With DFT-r2SCAN, we obtain for C 1s core electrons in U20Si16C3 in P6/mmm (reference: graphite, in space group 194) a Fermi-level-referenced binding energy (BE) of 281.68 eV, a core-level shift of -2.72 eV, an initial-state CLS of -1.17 eV and a final-state contribution to the CLS of -1.55 eV.
With DFT-r2SCAN, we obtain for Ba2TiSnO6 in Fm-3m a second-order elastic constant C11 of 299 GPa, a second-order elastic constant C12 of 104 GPa and a second-order elastic constant C44 of 116 GPa.
Calculations on CaCuScTe2Se in Cmcm with r2SCAN + spin-orbit coupling (remark: The undoped crystal's own electrons and holes change the coefficient by 10 μV/K or more up to 10¹⁸ per cm³ at 600 K and up to 10¹⁹ at 900 K, and the second set's often at heavier doping and lower temperature too. Those values hang on the gap, and on giving electrons and holes the same relaxation time. r2SCAN usually makes a gap too narrow. HSE06 gives these bands a gap of 0.84 eV) yield an undoped conductivity σ along lattice vector c divided by scattering time τ at 300 K of 0.00019 ×10¹⁸ per Ω m s, an undoped conductivity σ along lattice vector c divided by scattering time τ at 600 K of 0.030 ×10¹⁸ per Ω m s and an undoped conductivity σ along lattice vector c divided by scattering time τ at 900 K of 0.20 ×10¹⁸ per Ω m s.
With DFT-HSE06, we obtain for CaAuF4 in I4/mcm a maximum absolute local magnetic moment on Au (atomic-sphere integration) of 0.62 μ_B.
With DFT-r2SCAN, we obtain for Cd3ZnS4 in P-43m (remark: signs depend on the cell's orientation) a r41 of -2.96 pm/V.
Calculations on Rb2AcTa2O7 in I4/mmm with DFT-r2SCAN yield a mean Rb Bader volume of 24.6 Å3, a mean Ac Bader volume of 19.8 Å3, a mean Ta Bader volume of 9.7 Å3 and a mean O Bader volume of 13.8 Å3.
With DFT-r2SCAN, we obtain for V_Co^{0} in thiospinel CoRh2S4 in Fd-3m (Co-rich) an energy of formation of 1.86 eV.
Calculations on MnHf3Se8 in R-3m with r2SCAN+rVV10 yield a bulk modulus K of 33 GPa.
Calculations on BaPtF in R-3m (at 300 K) with DFT-r2SCAN yield a median heat-carrier speed in the most thermally conductive direction of 1.4 km/s and a median relaxation time τ of the heat carriers in the direction of maximum thermal conductivity of 21 ps.
Calculations on Rb2InBiI6 in R-3 (-3.6% biaxial strain in the (11-20) plane) with DFT-PBEsol yield a cell volume per atom of 44.7 Å³ per atom.
With DFT-HSE06, we obtain for ordered SrMg2Sn0.5Ge1.5 in C222 (remark: doubtful) a density of electronic states g(E) within roughly 0.4 eV on either side of the Fermi level of 0.146 states/eV per atom.
Calculations on Y5Ir2 in C2/c with DFT-r2SCAN yield a Fermi-level density of states of 0.92 per eV per atom.
Calculations on Na2CaLuF8 in I-4m2 with DFT-r2SCAN yield a m(Lu) of 0.15 μ_B and a m(F) of 0.11 μ_B.
Calculations on CaMoO3 in Pnma with r2SCAN+U yield a maximum altermagnetic spin splitting of 0.10 eV, an average altermagnetic spin splitting of 0.014 eV and an E(lowest non-altermagnetic order) − E(lowest altermagnetic order) of 1.7 meV per magnetic atom.
With DFT-r2SCAN, we obtain for Ca2Ni3SnGe in Pmma a second-order elastic constant C11 of 101 GPa, a second-order elastic constant C12 of 55.6 GPa, a second-order elastic constant C13 of 62.7 GPa, a second-order elastic constant C22 of 167 GPa, a second-order elastic constant C23 of 38.9 GPa and a second-order elastic constant C33 of 118 GPa.
Calculations on free carriers (electrons) in Cu2MgSe2 in R-3m with HSE06 + spin-orbit coupling yield a (S²σ/τ)_max at T = 300 K of 1.3 ×10¹⁰ W/(m K² s), a (S²σ/τ)_max at T = 600 K of 3.7 ×10¹⁰ W/(m K² s) and a (S²σ/τ)_max at T = 900 K of 6.6 ×10¹⁰ W/(m K² s).
Calculations on Hf5TaFe6 in Cmmm with DFT-r2SCAN yield a bare plasma frequency ωpl of 3.82 eV, an rms electron group velocity at EF of 4.98 ×10⁵ m/s, a ρ0λ product of 17.3 ×10⁻¹⁶ Ω m², a minimum plasma frequency of 3.10 eV, a max. plasma freq. of 4.19 eV and a resistivity–mean free path product along the best axis of 14.3 ×10⁻¹⁶ Ω m².
Calculations on Ti2NiZn in P4/mmm with DFT-r2SCAN yield a partial DOS of Ti 3d states at EF per eV and Ti atom of 0.54, a partial DOS of Ni 3d states at EF per eV and Ni atom of 0.53 and a partial DOS of Zn 3d states at EF per eV and Zn atom of 0.005.
Calculations on CuCo2(PO4)2 in P-1 with r2SCAN+U shifted to the HSE06 gap yield an energy at which direct absorption first reaches 1 per micrometre of 3.69 eV, a calculated absorption onset relative to the band gap of 0.30 eV, an energy at which direct absorption first reaches 10 per micrometre of 4.09 eV, a coefficient of direct absorption for 589 nm light of 0.00 per μm and a η_max of an ideal 0.5 μm thick solar cell (direct transitions only) of 0.7 %.
Calculations on SrScSi4N7 in P63mc with DFT-r2SCAN yield a G of 132 GPa and an E of 324 GPa.
With DFT-r2SCAN, we obtain for SrSc2IrO6 in Pmc21 a formation energy of -2.76 eV atom⁻¹.
With derived from HSE06, and from the Bethe-Salpeter equation (on r2SCAN's bands, from G0W0's gap), with any spin-orbit correction, we obtain for Sc2In4O9 in P-3c1 an optical gap (first bright exciton, SOC-corrected) of 4.43 eV.
Calculations on K3AmO4 in P2/c with DFT-r2SCAN yield a m(Am) of 3.96 μ_B.
With CAM-B3LYP, we obtain for zinc blende SiC (+0.5% biaxial strain in the (111) plane) a calculated energy gap of 5.44 eV. As measured, unstrained SiC (cubic, F-43m) has a band gap of 2.39 eV (300 K).
With r2SCAN+rVV10, we obtain for La4CSb2 in I4/mmm an absorptive part of the interband relative permittivity at 3 eV of 8.8 and an absorptive part of the interband relative permittivity at 5 eV of 9.8.
With HSE06 + spin-orbit coupling, we obtain for electrons in Ba7In2Se6F8 in C2/m a Seebeck coefficient at 300 K and a carrier concentration of 1e+18 cm⁻³ of -425 uV/K, a Seebeck coefficient at 300 K and a carrier concentration of 1e+19 cm⁻³ of -235 uV/K and a Seebeck coefficient at 300 K and a carrier concentration of 1e+20 cm⁻³ of -81 uV/K.
With DFT-r2SCAN, we obtain for SrNi2Ir in R3m an unscreened Drude plasma energy of 2.65 eV, a minimum unscreened plasma energy over polarizations of 1.43 eV, a lowest plasmon energy of 7.52 eV, a localized surface plasmon resonance quality factor −ε1/ε2 at 633 nm of 0.40 and a solar energy absorption of an opaque layer of 43 %.
Calculations on Co4Ni5PtCu2 in I4/mmm with DFT-HSE06 yield a formation energy of -0.13 eV atom⁻¹.
With DFT-r2SCAN, we obtain for CaPdSn in P-62m a total DOS at the Fermi energy calculated with SOC of 0.43 per eV per atom.
Calculations on V6AlSn in Pm-3 with DFT (LDA) (remark: doubtful) yield a cell volume per atom of 13.7 Å³ per atom.
With DFT-HSE06, we obtain for Ti_Sn in chalcopyrite ZnSnAs2 in I-42d (10% Ti) a calculated max. energy gap near EF of 1.087 eV and a calculated occupied-unoccupied gap of 1.087 eV. In the lab, undoped ZnSnAs2 (I-42d) shows a band gap of 0.7 eV.
With optPBE-vdW, we obtain for BaHBr2 in P2/m a cell volume per atom of 29.6 Å³ per atom.